DFT results

We ran r²SCAN with HSE06 band edges on the Li_{Mg} defect in La₃MgAlS₇ in P6₃, hexagonal (remark: further charges may be stable) and found that its number of unpaired spins in charge state 0 is 1 and its number of unpaired spins in charge state -1 is 0.00.